According to r2SCAN meta-GGA, SrAg2SnS4 (I222) has a highest thickness-shear piezoelectric coupling K² of 0.4 %, a maximum e31,f of a clamped film of 0.14 C/m2 and a highest piezoelectric harvester figure of merit of 0.16 GPa.
According to HSE06 + SOC, p-type carriers in CsHgBr3 (P3121) has a maximum power factor divided by relaxation time at 300 K of 7.8 ×10¹⁰ W/(m K² s), a maximum power factor divided by relaxation time at 600 K of 9.0 ×10¹⁰ W/(m K² s) and a maximum power factor divided by relaxation time at 900 K of 8.7 ×10¹⁰ W/(m K² s).
According to r2SCAN meta-GGA, Ti6Rh5Ga (Immm) has a principal component of the electric field gradient at the gallium site of -2.90 ×10²¹ V/m², a gallium electric field gradient (EFG) asymmetry parameter of 0.08, an absolute value of the nuclear quadrupole coupling constant of gallium of 12.0 MHz and a highest ν_NQR(Ga) of 6.01 MHz.
At the HSE06 hybrid DFT level, tetragonal AlInP2(112) [zincblende (110)] on a cubic Ge(110) substrate, lattice match 2 (remark: not checked against measurements) shows a valence band offset of AlInP2 with respect to Ge of -1.18 eV and a conduction band offset of AlInP2 with respect to Ge of 0.29 eV.
At the r2SCAN meta-GGA level, the (010) surface of α-copper(II) orthovanadate (outermost layer O (out of VO2), subsurface VO (out of VO2) and CuO, from the bulk band edges) shows a surface ionization potential of 8.10 eV.
At the r2SCAN meta-GGA level, Zr2CoGa3 (Cm) shows a ρ of 7.49 g/cm³.
At the r2SCAN meta-GGA level, Y3Rh3In2Sn (Amm2) shows a stiffness coefficient c11 of 126 GPa, a stiffness coefficient c12 of 95.2 GPa, a stiffness coefficient c13 of 93.8 GPa, a stiffness coefficient c22 of 144 GPa, a stiffness coefficient c23 of 97.6 GPa and a stiffness coefficient c33 of 139 GPa.
According to r2SCAN meta-GGA, Ni5GaSe8 (F-43m) has an orbital-resolved DOS at EF for Ni 3d (eV⁻¹ per Ni atom) of 0.41, an orbital-resolved DOS at EF for Ga 4s (eV⁻¹ per Ga atom) of 0.009, an orbital-resolved DOS at EF for Ga 4p (eV⁻¹ per Ga atom) of 0.031 and an orbital-resolved DOS at EF for Se 4p (eV⁻¹ per Se atom) of 0.32.